Calculated properties

Formula	Symmetry	System	Theory	Remark	Highest zone-center phonon frequency [cm-1]
MoNiO3	R-3	+2% biaxial strain in the (0001) plane	r2SCAN	without LO-TO splitting	636
GaAgTeS	I2_12_12_1	-	PET-OMat-S+D3(BJ) (machine-learned potential)	without LO-TO splitting	316
SnSc2Te4	C2/m	-	r²SCAN+rVV10	without LO-TO splitting	243
ZnGa4Se5	P-3m1	-	HSE06+D3	without LO-TO splitting	312
WTa2CO2	Amm2	-	PBEsol	without LO-TO splitting	603
ordered ZrS0.5Se1.5	P-1	-	rVV10	without LO-TO splitting	290
MgGaScO4	R3m	-	MACE-MPA-0 (machine-learned potential)	without LO-TO splitting	618
InAg2Gd2	P4/mbm	-	PET-OMat-S (machine-learned potential)	without LO-TO splitting	159
Ag2GeO2F2	C2/m	-	r2SCAN	has imaginary modes; without LO-TO splitting	654
Cd3SnS2Se2	Cmmm	on the lattice of Pb3SnS2Se2	PET-MAD-S 1.6 (machine-learned potential)	without LO-TO splitting	166
ordered ScAs0.25Sb0.75	Cmmm	-	HSE06	without LO-TO splitting	273
RhPdYMg	F-43m	-	PBEsol	without LO-TO splitting	254